First-principles data

Within EV93, monoclinic cobalt pyrovanadate (C2/c, monoclinic) is found to have a calculated VBM–CBM gap of 0.6 eV.

BaPd2Al2 (I4/mmm) was studied in r2SCAN, where its CIELAB lightness L* equals 88, its redness (a*) equals -3, its CIELAB b* equals 11 and its C*ab equals 12.

Au7GaBi2 (P-4m2) was studied in r2SCAN, where its dNN(Au–Au) equals 2.75 Å, its minimum gold–gallium bond distance d_min equals 2.75 Å and its minimum gold–bismuth bond distance d_min equals 3.07 Å.

Within r2SCAN, tetragonal Lu₂Ta₃ReRu₉Sn₅ (I-4m2, tetragonal) is found to have a bulk modulus B0 of 216 GPa.